Computed values

- Zn₂SeO (P-4m2): PBEsol unit cell volume 130.5 Å³, number of atoms in the cell 8
- Li₂ZnF₄ (Fd-3m): r2SCAN unit cell volume (56 atoms) 565.0 Å³